DFT results

Crystal  Symmetry  Method  Result
C14H16CuN8O10  P-1  r²SCAN+rVV10  second-order elastic constant C24 -3.8 GPa; second-order elastic constant C25 0.1 GPa; second-order elastic constant C26 -1.2 GPa; second-order elastic constant C34 6.3 GPa; second-order elastic constant C35 2.8 GPa; second-order elastic constant C36 -13.4 GPa
Ge2SiS4  P21/c  r²SCAN+rVV10  second-order elastic constant C46 1.9 GPa
Ag2PdF5  Immm  r2SCAN meta-GGA  second-order elastic constant C11 186 GPa; second-order elastic constant C12 55.3 GPa; second-order elastic constant C13 34.1 GPa; second-order elastic constant C22 99.8 GPa; second-order elastic constant C23 35.2 GPa; second-order elastic constant C33 86.1 GPa
Ta3Al  Cmcm  r2SCAN meta-GGA  second-order elastic constant C44 54.2 GPa; second-order elastic constant C55 109 GPa; second-order elastic constant C66 77.7 GPa
La2AgAl2  C2/m  r2SCAN meta-GGA  second-order elastic constant C11 76.8 GPa; second-order elastic constant C12 44.1 GPa; second-order elastic constant C13 32.2 GPa; second-order elastic constant C22 102 GPa; second-order elastic constant C23 32.2 GPa; second-order elastic constant C33 73.9 GPa
Rh2Cu  P-3m1  r2SCAN meta-GGA  second-order elastic constant C11 430 GPa; second-order elastic constant C12 149 GPa; second-order elastic constant C13 141 GPa; second-order elastic constant C33 396 GPa; second-order elastic constant C44 86.4 GPa; second-order elastic constant C14 -34.4 GPa
BaCa2F7  C2/m  r2SCAN meta-GGA  second-order elastic constant C44 44.4 GPa; second-order elastic constant C55 27.7 GPa; second-order elastic constant C66 28.3 GPa; second-order elastic constant C15 -2.4 GPa; second-order elastic constant C25 -1.4 GPa; second-order elastic constant C35 0.7 GPa
Sr2MnSnSe5  Cmc21  r²SCAN+rVV10  second-order elastic constant C44 21.1 GPa; second-order elastic constant C55 23.8 GPa; second-order elastic constant C66 19.3 GPa
Cu5AgZn2  Amm2  r2SCAN meta-GGA  second-order elastic constant C44 38.4 GPa; second-order elastic constant C55 36.1 GPa; second-order elastic constant C66 33.8 GPa
C7H18N2O6  P21  r²SCAN+rVV10  second-order elastic constant C46 -0.4 GPa
Tl6TeO12  R-3  r2SCAN meta-GGA  second-order elastic constant C15 9.6 GPa
CuMg2O3  C2/m  r2SCAN meta-GGA  second-order elastic constant C46 -22.7 GPa